Simulation summary

At the PBEsol+DMFT level, vanadium monoboride (VB) (space group Pnma) shows an electronic specific-heat coefficient γ of 1.544 mJ/(mol K²). According to PBEsol+DMFT, NbZrSc$_{6}$ (space group Pmm2) has an electronic specific-heat coefficient γ of 27.632 mJ/(mol K²). At the PBEsol+DMFT level, TiTaCr4 (space group F-43m) (-2% biaxial strain in the (110) plane) shows an electronic specific-heat coefficient γ of 10.290 mJ/(mol K²). At the PBEsol+DMFT level, CrRh4 (space group I4/m) shows an electronic specific-heat coefficient γ of 35.245 mJ/(mol K²). At the PBEsol+DMFT level, MoVP$_{2}$ (space group P$\bar{3}$m1) shows an electronic specific-heat coefficient γ of 6.380 mJ/(mol K²). According to PBEsol+DMFT, Zn$_{2}$SnCuO$_{4}$ (space group Imm2) (P = 8 GPa) (remark: doubtful: the run may have ended in a false, metastable or unconverged electronic or spin state) has an electronic specific-heat coefficient γ of 3.672 mJ/(mol K²). At the PBEsol+DMFT level, ordered NbS$_{1.5}$Se$_{0.5}$ (space group Pm) shows an electronic specific-heat coefficient γ of 6.114 mJ/(mol K²). According to PBEsol+DMFT, PtCoLa$_{2}$C (space group P4/mmm) has an electronic specific-heat coefficient γ of 7.885 mJ/(mol K²). At the PBEsol+DMFT level, RuMnP$_{4}$ (space group P2/m) shows an electronic specific-heat coefficient γ of 26.058 mJ/(mol K²). At the PBEsol+DMFT level, CuCo$_{3}$Mo$_{3}$ (space group R3m) (P = 8 GPa) shows an electronic specific-heat coefficient γ of 26.775 mJ/(mol K²). According to PBEsol+DMFT, NiCo$_{3}$Se$_{4}$S$_{4}$ (space group C2/m) has an electronic specific-heat coefficient γ of 18.32 mJ/(mol K²). At the PBEsol+DMFT level, NiLaSb$_{2}$ (space group P4/nmm) (+0.5% isotropic strain within the (110) plane) shows an electronic specific-heat coefficient γ of 7.032 mJ/(mol K²).